Simulation summary

When C₂FeO₆Tl₂ (space group C2/m, No. 12) is calculated with r2SCAN+U+rVV10 shifted to the HSE06 gap, the RI (λ = 589 nm, ⊥ ab plane) is 1.94, the RI at 589 nm (vibration direction 15° from a) is 2.21 and the RI at 589 nm (vibration direction 15° from b) is 2.21.

When C8H12N6O3 (space group P-1) is calculated with r2SCAN+rVV10 shifted to the HSE06 gap, the RI at 589 nm (vibration direction 37° from a) is 1.61, the RI at 589 nm (vibration direction 28° from b) is 1.77 and the refractive index at 48° from [001] at a wavelength of 589 nm is 1.85.

We ran r2SCAN+rVV10 shifted to the HSE06 gap on C₆H₆O₃ (space group P1̄, No. 2) and found that its RI at 589 nm (vibration direction 26° from b) is 1.50, its refractive index n for 589 nm light polarised almost normal to the a–b plane is 1.82 and its RI at 589 nm (vibration direction 34° from a) is 2.14.

We ran r2SCAN+U shifted to the HSE06 gap on lithium chromate(V) (Li₃CrO₄) (space group P2₁2₁2₁, No. 19) and found that its a-axis refractive index at 589 nm is 2.07, its refractive index along the b axis at 589 nm is 2.14 and its refractive index along the c axis at 589 nm is 2.05.

When CuPt-ordered In₀.₅Ga₀.₅As is calculated with r2SCAN+rVV10 shifted to the HSE06 gap, the real part of the refractive index at 589 nm with the electric field perpendicular to c is 3.96 and the refractive index along the c axis at 589 nm is 3.91.

We ran r2SCAN shifted to the HSE06 gap on BeCaN₃Nb (space group P2₁/m, No. 11) and found that its refractive index at 30° from [001] at a wavelength of 589 nm is 2.71, its RI at 589 nm (vibration direction 45° from a) is 3.18 and its refractive index along the b axis at 589 nm is 3.72.

We ran r2SCAN+U shifted to the HSE06 gap on MoO₆TiV (space group P4₂nm, No. 102) and found that its real part of the refractive index at 589 nm with the electric field perpendicular to c is 2.84 and its refractive index along the c axis at 589 nm is 2.87.

We ran r2SCAN+rVV10 shifted to the HSE06 gap on C₁₄H₈Br₂O₂ (space group P2₁2₁2, No. 18) and found that its a-axis refractive index at 589 nm is 2.00, its refractive index along the b axis at 589 nm is 2.10 and its refractive index along the c axis at 589 nm is 1.71.

When TbMgInCl6 (space group P-31c) is calculated with r2SCAN+rVV10 shifted to the HSE06 gap, the real part of the refractive index at 589 nm with the electric field perpendicular to c is 1.85 and the refractive index along the c axis at 589 nm is 1.86.

When BrGaPo (space group Pnnm, No. 58) is calculated with r2SCAN+rVV10 shifted to the HSE06 gap, the a-axis refractive index at 589 nm is 3.00, the refractive index along the b axis at 589 nm is 2.79 and the refractive index along the c axis at 589 nm is 3.55.

We ran r2SCAN+rVV10 shifted to the HSE06 gap on C₂H₆Se₂ (space group Fdd2, No. 43) and found that its a-axis refractive index at 589 nm is 1.82, its refractive index along the b axis at 589 nm is 2.32 and its refractive index along the c axis at 589 nm is 1.82.

We ran r2SCAN shifted to the HSE06 gap on HoWO4Cl (space group C2/m) and found that its refractive index along the b axis at 589 nm is 1.86, its refractive index at 5° from [001] at a wavelength of 589 nm is 1.96 and its refractive index at 589 nm nearly normal to the bc plane is 1.97.

When V2(HPO4)3(PO4) (space group P1) is calculated with r2SCAN+U shifted to the HSE06 gap, the refractive index n for 589 nm light polarised almost normal to the a–b plane is 2.10, the RI at 589 nm (vibration direction 14° from b) is 2.18 and the RI at 589 nm (vibration direction 28° from a) is 2.31.

We ran r2SCAN shifted to the HSE06 gap on Li2RhF6 (space group P42/mnm) and found that its real part of the refractive index at 589 nm with the electric field perpendicular to c is 1.78 and its refractive index along the c axis at 589 nm is 1.87.

When Na2NpTaN4 (space group P2/m) is calculated with r2SCAN shifted to the HSE06 gap, the refractive index n for 589 nm light polarised almost normal to the a–b plane is 2.28, the RI at 589 nm (vibration direction 5° from a) is 3.20 and the refractive index along the b axis at 589 nm is 3.70.

When NbO₁₂Y₆ (space group R3̄, No. 148) is calculated with r2SCAN shifted to the HSE06 gap, the real part of the refractive index at 589 nm with the electric field perpendicular to c is 2.89 and the refractive index along the c axis at 589 nm is 2.55.

When ClIY (space group C2/m, No. 12) is calculated with r2SCAN+rVV10 shifted to the HSE06 gap, the refractive index along the b axis at 589 nm is 1.28, the refractive index at 589 nm nearly normal to the bc plane is 2.13 and the refractive index at 6° from [001] at a wavelength of 589 nm is 3.50.

We ran r2SCAN shifted to the HSE06 gap on AgO₂Rb (space group Cmcm, No. 63) and found that its a-axis refractive index at 589 nm is 1.60, its refractive index along the b axis at 589 nm is 2.15 and its refractive index along the c axis at 589 nm is 2.38.

We ran r2SCAN shifted to the HSE06 gap on TlMnIO6 (space group P312) and found that its real part of the refractive index at 589 nm with the electric field perpendicular to c is 2.25 and its refractive index along the c axis at 589 nm is 2.15.

We ran r2SCAN shifted to the HSE06 gap on AlCF₅O₃Sr₂ (space group P2₁/c, No. 14) and found that its refractive index along the b axis at 589 nm is 1.47, its RI at 589 nm (vibration direction 16° from a) is 1.54 and its refractive index at 31° from [001] at a wavelength of 589 nm is 1.55. In the lab, it shows a refractive index of 1.527 (stenonite, monoclinic, at 589 nm, single value).

We ran r2SCAN shifted to the HSE06 gap on B₅O₁₀TbZn (space group P2₁/c, No. 14) and found that its RI at 589 nm (vibration direction 11° from a) is 1.73, its refractive index along the b axis at 589 nm is 1.75 and its refractive index at 52° from [001] at a wavelength of 589 nm is 1.76.

We ran r2SCAN+rVV10 shifted to the HSE06 gap on C₁₁H₁₀Cl₂N₂ (space group Cc, No. 9) and found that its a-axis refractive index at 589 nm is 1.84, its refractive index along the b axis at 589 nm is 1.89 and its RI (λ = 589 nm, ⊥ ab plane) is 2.01.

When C15H14O2S (space group P-1) is calculated with r2SCAN+rVV10 shifted to the HSE06 gap, the refractive index at 589 nm nearly normal to the bc plane is 1.56, the RI at 589 nm (vibration direction 36° from b) is 2.02 and the refractive index at 44° from [001] at a wavelength of 589 nm is 2.54.

We ran r2SCAN shifted to the HSE06 gap + SOC on Bi₂K₃Se₆Y (space group C2/m, No. 12) and found that its RI (λ = 589 nm, ⊥ ab plane) is 3.09, its a-axis refractive index at 589 nm is 3.95 and its refractive index along the b axis at 589 nm is 3.95.